Simulation summary

Compound, Symmetry, Method, Remark, Piezoelectric stress coefficient (e22) [C/m²]
hexagonal Mo₂TeSe₃, P6̄m2, r²SCAN+rVV10 and r²SCAN, signs depend on the cell's orientation, -0.05